PBEsol gives Li2SnF6 (#162) a unit cell volume of 97.39 Å³, a number of formula units Z of 1 and a volume per atom of 10.82 Å³.
PBEsol predicts that Al2Ga2As3Sb (#38) has a unit cell volume of 387.8 Å³ and a number of formula units Z of 2.